compound, space group, method, result
triclinic C12H21BrO3, #2, r2SCAN+rVV10, DOS effective mass md* of the conduction band 4.8 m_0; effective density of states for electrons at room temperature 2.6e+20 cm⁻³; spacing of the two lowest CBs 0.15 eV; hole effective mass 19 m_0; DOS effective mass m*_DOS (holes) 11 m_0; hole effective density of states (Nv) at room temperature 9.4e+20 cm⁻³
K2TbYTe4, P2/m, r2SCAN+rVV10, DOS effective mass md* of the conduction band 1.3 m_0; effective density of states for electrons at room temperature 3.8e+19 cm⁻³; spacing of the two lowest CBs 0.00 eV; hole effective mass 0.52 m_0; DOS effective mass m*_DOS (holes) 1.0 m_0; hole effective density of states (Nv) at room temperature 2.6e+19 cm⁻³
triclinic Cd2FeGeO4, #1, r2SCAN+U, DOS effective mass md* of the conduction band 0.94 m_0; effective density of states for electrons at room temperature 2.3e+19 cm⁻³; gap to the next-higher conduction band in the same spin channel 1.10 eV; hole effective mass 2.0 m_0; DOS effective mass m*_DOS (holes) 3.8 m_0; hole effective density of states (Nv) at room temperature 1.9e+20 cm⁻³
monoclinic Mn2As2O7, #12, r2SCAN+U, DOS effective mass md* of the conduction band 0.40 m_0; effective density of states for electrons at room temperature 6.4e+18 cm⁻³; gap to the next-higher conduction band in the same spin channel 1.60 eV; hole effective mass 5.2 m_0; DOS effective mass m*_DOS (holes) 5.6 m_0; hole effective density of states (Nv) at room temperature 3.3e+20 cm⁻³
tetragonal Sr4Tc3O10, #139, r²SCAN, DOS effective mass md* of the conduction band 3.6 m_0; effective density of states for electrons at room temperature 1.7e+20 cm⁻³; gap to the next-higher conduction band in the same spin channel 0.00 eV; hole effective mass 1.7 m_0; DOS effective mass m*_DOS (holes) 2.4 m_0; hole effective density of states (Nv) at room temperature 9.4e+19 cm⁻³
rhombohedral CaMn3Cl8, #166, r2SCAN+U+rVV10, DOS effective mass md* of the conduction band 4.7 m_0; effective density of states for electrons at room temperature 2.6e+20 cm⁻³; gap to the next-higher conduction band in the same spin channel 0.00 eV; hole effective mass 4.4 m_0; DOS effective mass m*_DOS (holes) 8.0 m_0; hole effective density of states (Nv) at room temperature 5.6e+20 cm⁻³
ZnVTeO6, C2/c, r²SCAN, DOS effective mass md* of the conduction band 5.7 m_0; effective density of states for electrons at room temperature 3.4e+20 cm⁻³; gap to the next-higher conduction band in the same spin channel 0.00 eV; E_CBM(opposite spin) − E_CBM 0.38 eV; hole effective mass 7.5 m_0; DOS effective mass m*_DOS (holes) 8.7 m_0
triclinic C26H32F2S2, #2, r2SCAN+rVV10, DOS effective mass md* of the conduction band 5.6 m_0; effective density of states for electrons at room temperature 3.4e+20 cm⁻³; spacing of the two lowest CBs 1.04 eV; hole effective mass 13 m_0; DOS effective mass m*_DOS (holes) 12 m_0; hole effective density of states (Nv) at room temperature 1e+21 cm⁻³
triclinic NbVF6, #2, r2SCAN+U, DOS effective mass md* of the conduction band 14 m_0; effective density of states for electrons at room temperature 1.3e+21 cm⁻³; gap to the next-higher conduction band in the same spin channel 0.00 eV; E_CBM(opposite spin) − E_CBM 0.55 eV; hole effective mass 6.0 m_0; DOS effective mass m*_DOS (holes) 5.8 m_0
monoclinic Rb2Tb2ZrS6, #12, r2SCAN+rVV10, DOS effective mass md* of the conduction band 1.1 m_0; effective density of states for electrons at room temperature 2.8e+19 cm⁻³; spacing of the two lowest CBs 0.31 eV; hole effective mass 0.85 m_0; DOS effective mass m*_DOS (holes) 1.9 m_0; hole effective density of states (Nv) at room temperature 6.4e+19 cm⁻³
C24H22Cu2I2N4, P-1, r2SCAN+rVV10, DOS effective mass md* of the conduction band 3.5 m_0; effective density of states for electrons at room temperature 1.6e+20 cm⁻³; spacing of the two lowest CBs 0.05 eV; hole effective mass 20 m_0; DOS effective mass m*_DOS (holes) 14 m_0; hole effective density of states (Nv) at room temperature 1.3e+21 cm⁻³
rhombohedral Li4PmTm3Te8, #166, r2SCAN+rVV10, DOS effective mass md* of the conduction band 0.93 m_0; effective density of states for electrons at room temperature 2.3e+19 cm⁻³; spacing of the two lowest CBs 0.00 eV; hole effective mass 0.58 m_0; DOS effective mass m*_DOS (holes) 1.8 m_0; hole effective density of states (Nv) at room temperature 6.1e+19 cm⁻³
Na3Sc3PaSe8, R-3m, r2SCAN+rVV10, DOS effective mass md* of the conduction band 1.8 m_0; effective density of states for electrons at room temperature 6e+19 cm⁻³; gap to the next-higher conduction band in the same spin channel 0.00 eV; DOS effective mass m*_DOS (holes) 16 m_0; hole effective density of states (Nv) at room temperature 1.7e+21 cm⁻³; separation of the two highest valence bands in the VBM spin channel 1.59 eV
CeScBr6, P-31m, r2SCAN+rVV10, DOS effective mass md* of the conduction band 12 m_0; effective density of states for electrons at room temperature 1.1e+21 cm⁻³; gap to the next-higher conduction band in the same spin channel 0.14 eV; E_CBM(opposite spin) − E_CBM 0.24 eV; DOS effective mass m*_DOS (holes) 17 m_0; hole effective density of states (Nv) at room temperature 1.8e+21 cm⁻³
orthorhombic Sr2ZnInO5, #36, r²SCAN, DOS effective mass md* of the conduction band 3.0 m_0; effective density of states for electrons at room temperature 1.3e+20 cm⁻³; gap to the next-higher conduction band in the same spin channel 0.00 eV; E_CBM(opposite spin) − E_CBM 2.37 eV; hole effective mass 2.5 m_0; DOS effective mass m*_DOS (holes) 2.1 m_0
monoclinic C4H3KN2O2S, #13, r2SCAN+rVV10, DOS effective mass md* of the conduction band 9.0 m_0; effective density of states for electrons at room temperature 6.7e+20 cm⁻³; spacing of the two lowest CBs 0.00 eV; hole effective mass 5.1 m_0; DOS effective mass m*_DOS (holes) 6.0 m_0; hole effective density of states (Nv) at room temperature 3.7e+20 cm⁻³
monoclinic C10H8N12O2Zn2, #15, r2SCAN+rVV10, DOS effective mass md* of the conduction band 5.9 m_0; effective density of states for electrons at room temperature 3.6e+20 cm⁻³; spacing of the two lowest CBs 0.00 eV; hole effective mass 4.0 m_0; DOS effective mass m*_DOS (holes) 5.1 m_0; hole effective density of states (Nv) at room temperature 2.9e+20 cm⁻³
monoclinic RbTlS3, #4, r2SCAN+rVV10, DOS effective mass md* of the conduction band 1.7 m_0; effective density of states for electrons at room temperature 5.5e+19 cm⁻³; spacing of the two lowest CBs 0.71 eV; hole effective mass 1.4 m_0; DOS effective mass m*_DOS (holes) 3.5 m_0; hole effective density of states (Nv) at room temperature 1.7e+20 cm⁻³
Rb4GeBr6, R-3c, r2SCAN+rVV10, DOS effective mass md* of the conduction band 3.9 m_0; effective density of states for electrons at room temperature 1.9e+20 cm⁻³; spacing of the two lowest CBs 0.00 eV; hole effective mass 4.7 m_0; DOS effective mass m*_DOS (holes) 5.7 m_0; hole effective density of states (Nv) at room temperature 3.4e+20 cm⁻³
trigonal Ra3CaPb2O6, #164, r²SCAN, DOS effective mass md* of the conduction band 1.0 m_0; effective density of states for electrons at room temperature 2.5e+19 cm⁻³; spacing of the two lowest CBs 1.74 eV; hole effective mass 2.5 m_0; DOS effective mass m*_DOS (holes) 3.9 m_0; hole effective density of states (Nv) at room temperature 1.9e+20 cm⁻³
trigonal TlGaMo2O8, #164, r²SCAN, DOS effective mass md* of the conduction band 9.4 m_0; effective density of states for electrons at room temperature 7.2e+20 cm⁻³; spacing of the two lowest CBs 0.04 eV; hole effective mass 2.8 m_0; DOS effective mass m*_DOS (holes) 5.7 m_0; hole effective density of states (Nv) at room temperature 3.4e+20 cm⁻³
monoclinic NaSrBeF5, #15, r²SCAN, DOS effective mass md* of the conduction band 0.58 m_0; effective density of states for electrons at room temperature 1.1e+19 cm⁻³; spacing of the two lowest CBs 1.89 eV; DOS effective mass m*_DOS (holes) 35 m_0; hole effective density of states (Nv) at room temperature 5.2e+21 cm⁻³; energy separation between the two highest valence bands 0.00 eV
monoclinic K2Ga2Se3, #12, r2SCAN+rVV10, DOS effective mass md* of the conduction band 0.28 m_0; effective density of states for electrons at room temperature 3.8e+18 cm⁻³; spacing of the two lowest CBs 1.34 eV; hole effective mass 0.78 m_0; DOS effective mass m*_DOS (holes) 1.3 m_0; hole effective density of states (Nv) at room temperature 3.9e+19 cm⁻³
orthorhombic BaSi2, #62, r²SCAN, DOS effective mass md* of the conduction band 1.2 m_0; effective density of states for electrons at room temperature 3.2e+19 cm⁻³; spacing of the two lowest CBs 0.00 eV; hole effective mass 0.67 m_0; DOS effective mass m*_DOS (holes) 1.0 m_0; hole effective density of states (Nv) at room temperature 2.6e+19 cm⁻³
NbWO4, Cmmm, r2SCAN+U, DOS effective mass md* of the conduction band 2.0 m_0; effective density of states for electrons at room temperature 6.9e+19 cm⁻³; gap to the next-higher conduction band in the same spin channel 0.73 eV; hole effective mass 1.5 m_0; DOS effective mass m*_DOS (holes) 2.6 m_0; hole effective density of states (Nv) at room temperature 1.1e+20 cm⁻³
trigonal LiSrScBr6, #163, r2SCAN+rVV10, DOS effective mass md* of the conduction band 16 m_0; effective density of states for electrons at room temperature 1.6e+21 cm⁻³; spacing of the two lowest CBs 0.00 eV; hole effective mass 3.1 m_0; DOS effective mass m*_DOS (holes) 8.7 m_0; hole effective density of states (Nv) at room temperature 6.4e+20 cm⁻³
monoclinic K4Na2Fe(HF2)3F6, #3, r2SCAN+U, DOS effective mass md* of the conduction band 21 m_0; effective density of states for electrons at room temperature 2.4e+21 cm⁻³; gap to the next-higher conduction band in the same spin channel 0.00 eV; E_CBM(opposite spin) − E_CBM 2.93 eV; hole effective mass 9.7 m_0; DOS effective mass m*_DOS (holes) 6.6 m_0
monoclinic CsF4, #14, r²SCAN, DOS effective mass md* of the conduction band 23 m_0; effective density of states for electrons at room temperature 2.8e+21 cm⁻³; spacing of the two lowest CBs 0.00 eV; hole effective mass 17 m_0; DOS effective mass m*_DOS (holes) 19 m_0; hole effective density of states (Nv) at room temperature 2e+21 cm⁻³
La2InN3, C2/c, r²SCAN, DOS effective mass md* of the conduction band 0.92 m_0; effective density of states for electrons at room temperature 2.2e+19 cm⁻³; spacing of the two lowest CBs 0.18 eV; hole effective mass 2.1 m_0; DOS effective mass m*_DOS (holes) 4.1 m_0; hole effective density of states (Nv) at room temperature 2e+20 cm⁻³
triclinic Gd6NiCl10, #2, r2SCAN+rVV10, DOS effective mass md* of the conduction band 1.7 m_0; effective density of states for electrons at room temperature 5.7e+19 cm⁻³; gap to the next-higher conduction band in the same spin channel 0.09 eV; hole effective mass 1.8 m_0; DOS effective mass m*_DOS (holes) 2.6 m_0; hole effective density of states (Nv) at room temperature 1e+20 cm⁻³
monoclinic Na3Pb2NpS6, #12, r²SCAN, DOS effective mass md* of the conduction band 5.6 m_0; effective density of states for electrons at room temperature 3.3e+20 cm⁻³; gap to the next-higher conduction band in the same spin channel 0.03 eV; hole effective mass 1.7 m_0; DOS effective mass m*_DOS (holes) 3.1 m_0; hole effective density of states (Nv) at room temperature 1.4e+20 cm⁻³
triclinic C13H15N3O8, #2, r2SCAN+rVV10, DOS effective mass md* of the conduction band 12 m_0; effective density of states for electrons at room temperature 1e+21 cm⁻³; spacing of the two lowest CBs 0.02 eV; hole effective mass 8.1 m_0; DOS effective mass m*_DOS (holes) 6.6 m_0; hole effective density of states (Nv) at room temperature 4.2e+20 cm⁻³